DFT results

r2SCAN run on monoclinic FeCoSi2 (Cm, #8) finished: E_above_hull = 103 meV atom⁻¹, cohesive energy (E_coh) = 4.98 eV atom⁻¹, electronic density of states at the Fermi level N(E_F) = 0.40 per eV per atom, bare electronic specific heat coefficient γ = 3.76 mJ/(mol K²), crystallographic density D_x = 6.71 g/cc
PBEsol+DMFT run on tetragonal FeMnNi (I4mm, #107) finished: γ = 25.791 mJ/(mol K²)